DFT results

| formula | theory | μ_orb of the most magnetic atom (r2SCAN) [Bohr magnetons] |
|---|---|---|
| half-Heusler TiFeSb | r2SCAN with spin-orbit coupling in second variation | 0.050 |